compound & symmetry & theory & result \\
\hline
LuZnSn2 & P4/nmm & r2SCAN meta-GGA & unit cell volume 178.0 Å³; number of atoms in the cell 8 \\
Ca6 Ga1 In1 O2 & Fm$\bar{3}$m, cubic & DFT (PBEsol) & cell volume (40 atoms) 871.9 Å³ \\
Cu1 F2 Mg1 O1 & P1, triclinic & r2SCAN meta-GGA & cell volume (Z = 2) 112.1 Å³ \\
Ta1 V6 Zr1 & Amm2, orthorhombic & r²SCAN+SOC & unit cell volume (16 atoms) 241.3 Å³ \\
Ti5Sn3C3 & R3m & r2SCAN meta-GGA & cell volume (hexagonal axes, Z = 3) 494.0 Å³ \\
Rb2GdTbS4 & P-3m1 & r²SCAN+rVV10 & volume of the conventional unit cell 218.6 Å³; number of formula units Z 1; volume per atom 27.32 Å³ \\
F1 In1 Te1 & P2$_1$/m, monoclinic & r²SCAN+rVV10 & unit-cell volume (Z = 2) 149.5 Å³ \\
B2 HfOs & - & r2SCAN meta-GGA & cell volume V (2 atoms) 34.14 Å³ \\
As7 B3 Ga4 & R3m, rhombohedral & HSE06 hybrid DFT & volume of the conventional unit cell (hexagonal axes) 787.4 Å³; number of formula units Z 3 \\
Ge2 Si2 Ti1 Zr1 & F222, orthorhombic & revTPSS & volume of the unit cell 380.7 Å³; number of formula units Z 4 \\
Cu2 Sn2 Y1 Zr1 & P$\bar{6}$m2, hexagonal & r²SCAN+SOC & unit-cell volume 121.9 Å³; number of atoms in the cell 6 \\
Ge1 Li2 Se3 & Cm, monoclinic & vdW-DF3-opt2 & cell volume V 566.7 Å³; number of atoms in the cell 24; volume per atom 23.61 Å³ \\
lanthanum scandate (LaScO$_3$) & R$\bar{3}$c, rhombohedral & PET-MAD-S 1.6 (machine-learned potential) & cell volume V (hexagonal axes, Z = 6) 396.9 Å³; volume per atom 13.23 Å³ \\
Ag2Al3 & P-3m1 & EAM (force field) & volume of the unit cell (5 atoms) 96.56 Å³ \\
3C-silver & - & optB86b-vdW & unit cell volume 68.64 Å³; number of atoms in the cell 4; volume per atom 17.16 Å³ \\
Al1 K1 Se1 Te1 & P222$_1$, orthorhombic & r2SCAN meta-GGA & conventional cell volume (Z = 4) 518.5 Å³ \\
Hg3 Mg1 Te5 Zn1 & R3m, rhombohedral & HSE06 hybrid DFT & unit cell volume (hexagonal axes) 1013 Å³; number of atoms in the cell 30 \\
Co2NCl & P3m1 & DFT (PBEsol) & unit cell volume (4 atoms) 49.45 Å³ \\
La2 P1 Te1 & R$\bar{3}$m, rhombohedral & DFT-LDA & unit cell volume (hexagonal axes) 350.7 Å³; number of atoms in the cell 12; volume per atom 29.22 Å³ \\
Ni1 Pt1 W1 & Imm2, orthorhombic & MACE-MPA-0 (machine-learned potential) & volume of the unit cell 84.78 Å³; number of atoms in the cell 6 \\
Fe1 Ni2 & I4/mmm, tetragonal & DFT (PBE) & unit cell volume (6 atoms) 67.02 Å³; volume per atom 11.17 Å³ \\
As1 Na1 S2 & P2$_1$/c, monoclinic & r²SCANh & unit cell volume 377.8 Å³; number of formula units Z 4; volume per atom 23.61 Å³ \\
Fe1 Rh3 Y2 & P6$_3$/mmc, hexagonal & r2SCAN meta-GGA & volume of the conventional unit cell 210.2 Å³; number of formula units Z 2 \\
Al5 Ga1 N6 & P31m, trigonal & r2SCAN meta-GGA & volume of the conventional unit cell (Z = 1) 126.8 Å³; volume per atom 10.56 Å³ \\